First-principles data

formula	symmetry	method	result
ordered Ta<sub>3</sub>Te<sub>1.5</sub>S<sub>0.5</sub>	Amm2	r2SCAN+D3(BJ)	unit cell volume (20 atoms) 427.2 Å³
CuRh<sub>2</sub>	P-3m1	SCAN	unit cell volume (3 atoms) 38.90 Å³; volume per atom 12.97 Å³